formula; space group; functional; Eg^dir − Eg (DD-r2SCANH) [eV]
Cs2LiYBr6; Fm-3m; DD-r2SCANH with spin-orbit coupling; 0.00
rubidium hexafluorobismuthate; R-3; DD-r2SCANH with spin-orbit coupling; 0.22